Calculated properties

* orthorhombic GaAl4P5 (Imm2), Ga-site vacancy: r2SCAN with HSE06 band edges (remark: further charges may be stable) transition level above valence band (+3/+1) 0.78 eV, transition level below conduction band (+3/+1) 1.49 eV, transition level above valence band (+1/-1) 1.10 eV, transition level below conduction band (+1/-1) 1.17 eV, transition level above valence band (-2/-3) 1.88 eV, transition level below conduction band (-2/-3) 0.39 eV
* monoclinic SrNb3O7N (Cm): r2SCAN elastic constant (C11) 157 GPa, elastic constant (C12) 96.3 GPa, elastic constant (C13) 78.7 GPa, elastic constant (C22) 276 GPa, elastic constant (C23) 90.7 GPa, elastic constant (C33) 168 GPa
* orthorhombic Li3MgZrNb3W4O24 (Pmm2): r2SCAN (remark: without LO-TO splitting) top optical phonon 966 cm⁻¹
* Y4PtAu3 (Pmm2): r2SCAN elastic constant (C11) 114 GPa, elastic constant (C12) 73.9 GPa, elastic constant (C13) 70.2 GPa, elastic constant (C22) 135 GPa, elastic constant (C23) 85.9 GPa, elastic constant (C33) 147 GPa
* Ca2Ir4GaGe3 (P-4m2): r2SCAN states at Fermi level with spin-orbit coupling 0.40 per eV per atom
* AgAlTe2(110) on a MgF2(100) substrate: r2SCAN+rVV10 with HSE06 band edges valence offset (film less substrate) 6.08 eV, conduction offset (film less substrate) -1.59 eV
* rhombohedral Mn3Cr5Fe3Si5 (R3m): PBEsol (remark: doubtful) energy of formation -0.30 eV per atom
* tetragonal FeRh3Al2 (P4/mmm), -0.8% isotropic strain within the (001) plane: PBEsol volume 13.0 Å³ per atom
* LiAgAl2Te4 (I-4): PET-MAD-S 1.6 (machine-learned potential) energy of formation -0.67 eV per atom
* monoclinic In2(C2O4)3·6H2O (P2_1/c): r2SCAN+rVV10 shifted to the HSE06 gap refractive index at long wavelengths 1.61, electronic permittivity 2.60, refractive index at 589 nm 1.63, birefringence at long wavelengths 0.191, birefringence at 589 nm 0.202, Abbe number 53
* orthorhombic TiVSe2I2 (Imm2): r2SCAN+rVV10 energy of formation -1.06 eV per atom
* orthorhombic ScSnSe3 (Cmc2_1): HSE06 calculated band gap 0.00 eV
* monoclinic Mg17InAl11 (Cm): r2SCAN calculated band gap 0.00 eV
* orthorhombic YRuGe2 (Immm): r2SCAN states at the Fermi level 0.57 per eV per atom
* Np2H4S (R-3m): r2SCAN electrons per atom (filled shells, Np 6d) 2.1, band centre from the valence band top (filled shells, Np 6d) -4.21 eV, electrons per atom (filled shells, Np 5f) 4.2, band centre from the valence band top (filled shells, Np 5f) -0.54 eV, electrons per atom (filled shells, H 1s) 1.0, band centre from the valence band top (filled shells, H 1s) -4.06 eV
* orthorhombic NbRu (Cmmm): HSE06 calculated band gap 0.00 eV
* Zn3Mo2O9(001) on a Gd3NbO7(010) substrate: r2SCAN+rVV10 with HSE06 band edges (remark: 4f levels left out) valence offset (film less substrate) 0.58 eV, conduction offset (film less substrate) 0.73 eV
* AgAl4 (I4/mmm), Pd substituting for Ag, 1 in 5: r2SCAN+rVV10 (remark: doubtful) density of states within about 0.4 eV of the Fermi level 0.300 states/eV per atom
* hexagonal SrZr6O2F22 (P6_3mc), H in an interstitial position: r2SCAN with HSE06 band edges (remark: The perfect crystal gains by a distortion that a defect or a carrier set off in another calculation, so it is probably unstable at 0 K, and these numbers are for the undistorted form) transition level above valence band (+1/-1) 5.31 eV, transition level below conduction band (+1/-1) 1.46 eV
* cubic PdP4F12 (I-43m), O incorporated on the F sublattice: r2SCAN+rVV10, against HSE06's band edges defect's classical barrier to capture 2.17 eV, peak energy of the acceptor's emission 2.80 eV
* TmAl3(BO3)4 (R32): r2SCAN powder d 1.17 pm/V, largest d with pump and harmonic polarised alike 1.69 pm/V, Miller ratio 0.132 pm/V
* (010)-oriented monoclinic Y2NiGeO6 surface (P2_1/c): r2SCAN+U surface energy 1.46 J/m²
* tetragonal Mg4RhZn3 (P4/mmm): r2SCAN nearest neighbours (Mg–Rh) 2.73 Å, nearest neighbours (Mg–Zn) 2.73 Å
* tetragonal SrScZn2 (P4/mmm): r2SCAN width of hyperbolic range 0.36 eV, mean interband ε2 from 800 to 2500 nm 26